First-principles data

formula; space group; system; functional; result
half-Heusler HoNiBi; -; temp. 300 K; DFT (r2SCAN); "lattice contribution to the thermal conductivity 11 W/(m·K); lattice thermal conductivity κ_pure of isotopically pure material 11 W/(m·K); polycrystalline lattice thermal conductivity (100 nm grain size) 7.3 W/(m·K); lattice contribution to the thermal diffusivity 6.2 mm²/s; volumetric heat capacity at constant volume 1.83 MJ/(m³ K); specific-heat-weighted anharmonic phonon linewidth in percent of frequency 0.74"
BaAlGaO4; Cc; -; MACE-MPA-0 (machine-learned potential); "polycrystalline shear wave velocity 2.913 km s⁻¹; Debye temperature from elastic wave velocities 383.8 K"